Computed values

RhPSe (space group Pmn21) was studied in r2SCAN, where its elastic stiffness constant C44 equals 108 GPa, its elastic stiffness constant C55 equals 63.6 GPa and its elastic stiffness constant C66 equals 113 GPa.
Within r2SCAN+rVV10, monoclinic PtIrS4 (space group C2/m, No. 12) is found to have an elastic stiffness constant C46 of -13.9 GPa.
Within r2SCAN+rVV10, C12H26Cl4N2O2Pt (space group P-1) is found to have an elastic stiffness constant C11 of 13.6 GPa, an elastic stiffness constant C12 of 5.0 GPa, an elastic stiffness constant C13 of 9.5 GPa, an elastic stiffness constant C22 of 21.0 GPa, an elastic stiffness constant C23 of 4.8 GPa and an elastic stiffness constant C33 of 23.1 GPa.
MgMnTiS4 (space group Imma) was studied in r2SCAN, where its elastic stiffness constant C44 equals 37.9 GPa, its elastic stiffness constant C55 equals 36.7 GPa and its elastic stiffness constant C66 equals 10.1 GPa.